Calculations on Ba4TiSn3O12 (P4/mmm) with r²SCAN yield a shear modulus of 106 GPa and an E of 261 GPa.